Compound  Space group  System  Method  Remark  Result
tetragonal N4 Sc2 Sn1 Zn1  I-4  -  DFT (PBEsol)  -  low-frequency dielectric constant 12.4
LaPd5Al2  I4/mmm  -  HSEsol  -  calculated band-gap energy 0.00 eV
K3BiO3  I-43m  -  r2SCAN meta-GGA  -  VB1–VB2 splitting 0.00 eV
CsCo2ScCl8  C2/m  -  r2SCAN+U+rVV10  -  average electron effective mass 21.00 m0
C17H15NO4  P1  -  r2SCAN+SOC  -  VB spin splitting 0.00 meV; spin splitting of the conduction band 0.00 meV
orthorhombic Bi1 La3 Pt1  Pnma  -  r2SCAN+rVV10  -  Fermi-level DOS projected onto La 5d orbitals (per eV per La atom) 0.94; Fermi-level DOS projected onto La 4f orbitals (per eV per La atom) 0.085; Fermi-level DOS projected onto Pt 5d orbitals (per eV per Pt atom) 0.088; Fermi-level DOS projected onto Bi 6s orbitals (per eV per Bi atom) 0.014; Fermi-level DOS projected onto Bi 6p orbitals (per eV per Bi atom) 0.10
tetragonal Fe2 Ni3 Pt3  I4_122  neutral Ni monovacancy (V_Ni) (next to 4 Fe, 4 Ni and 4 Pt), 32-atom cell  DFT (PBEsol)  -  average outward breathing displacement of the defect's nearest neighbours -0.015 Å; maximum host-atom displacement 0.048 Å
triclinic C11H16Cu3N6OS3  P-1  -  r2SCAN+rVV10  -  average partial charge on copper by Bader partitioning 0.80 e; average partial charge on carbon by Bader partitioning 0.38 e; average partial charge on oxygen by Bader partitioning -0.64 e; average partial charge on nitrogen by Bader partitioning -1.19 e; average partial charge on hydrogen by Bader partitioning 0.05 e; average partial charge on sulfur by Bader partitioning 0.14 e
FeBr3  R-3  -  r2SCAN+U+rVV10  -  Pugh ratio (K/G) 1.66; longitudinal acoustic velocity 2.73 km/s; transverse sound velocity 1.58 km/s; average elastic wave velocity v_m 1.75 km/s; Debye temperature 173 K; minimum lattice thermal conductivity κ_min 0.36 W/m·K
(1 0 0)-oriented cubic CaZrF6 surface  Fm-3m  -  r2SCAN meta-GGA  -  VBM depth below vacuum 9.85 eV
orthorhombic As1 S6 Sb3  Pmc2_1  holes  r2SCAN+SOC  The undoped crystal's own electrons and holes change the coefficient by 10 μV/K or more up to 10¹⁸ per cm³ at 900 K, and the second set's often at heavier doping and lower temperature too. Those values hang on the gap, and on giving electrons and holes the same relaxation time. r2SCAN usually makes a gap too narrow. HSE06 gives these bands a gap of 1.42 eV  thermoelectric power at 600 K and a carrier density of 1e+18 cm⁻³ 698 uV/K; thermoelectric power at 600 K and a carrier density of 1e+19 cm⁻³ 500 uV/K; thermoelectric power at 600 K and a carrier density of 1e+20 cm⁻³ 303 uV/K; thermoelectric power at 600 K and a carrier density of 1e+21 cm⁻³ 118 uV/K
Nb2GaC MAX phase  -  -  GAM  -  average volume per atom 14.3 Å³ per atom